Simulation summary

1. ZrAu2 (#191): r2SCAN energy above the convex hull 68 meV per atom, cohesive energy (E_coh) 4.75 eV/atom, D(EF) 0.55 per eV per atom, Sommerfeld parameter γ from the bare DOS at EF 3.93 mJ/(mol K²), density 14.5 g/cc, formation energy with SOC -0.606 eV/atom
2. Mg6Ir11B6 (Pmmm): r2SCAN energy above the convex hull 0.0 meV per atom, cohesive energy (E_coh) 5.99 eV/atom, D(EF) 0.17 per eV per atom, Sommerfeld parameter γ from the bare DOS at EF 9.0 mJ/(mol K²), density 13.26 g/cc, formation energy with SOC -0.501 eV/atom
3. Hf3CuO (#63): r2SCAN energy above the convex hull 31 meV per atom, cohesive energy (E_coh) 6.37 eV/atom, D(EF) 0.77 per eV per atom, Sommerfeld parameter γ from the bare DOS at EF 9.05 mJ/(mol K²), density 12.97 g/cc, formation energy with SOC -1.206 eV/atom
4. Rh2Si (#62): r2SCAN energy above the convex hull 0.0 meV per atom, cohesive energy (E_coh) 5.93 eV/atom, D(EF) 0.75 per eV per atom, Sommerfeld parameter γ from the bare DOS at EF 5.28 mJ/(mol K²), density 9.86 g/cc; vs expt.: density 9.899 g/cm³ (PbCl2 type, X-ray density)
5. V2Co2Au (#127): r2SCAN energy above the convex hull 119 meV per atom, cohesive energy (E_coh) 4.47 eV/atom, D(EF) 0.80 per eV per atom, Sommerfeld parameter γ from the bare DOS at EF 9.40 mJ/(mol K²), density 10.84 g/cc, formation energy with SOC -0.041 eV/atom
6. Ba2AgAuSb2 (#187): r2SCAN+rVV10 energy above the convex hull 1 meV per atom, cohesive energy (E_coh) 3.83 eV/atom, D(EF) 0.014 per eV per atom, Sommerfeld parameter γ from the bare DOS at EF 0.18 mJ/(mol K²), density 7.38 g/cc, formation energy with SOC -0.993 eV/atom
7. Ti4Co4Si7 (#139): r2SCAN energy above the convex hull 0.0 meV per atom, cohesive energy (E_coh) 5.39 eV/atom, D(EF) 0.42 per eV per atom, Sommerfeld parameter γ from the bare DOS at EF 14.8 mJ/(mol K²), density 5.50 g/cc
8. RhCu2Au (#123): r2SCAN energy above the convex hull 74 meV per atom, cohesive energy (E_coh) 4.12 eV/atom, D(EF) 0.77 per eV per atom, Sommerfeld parameter γ from the bare DOS at EF 7.20 mJ/(mol K²), density 12.97 g/cc, formation energy with SOC 0.031 eV/atom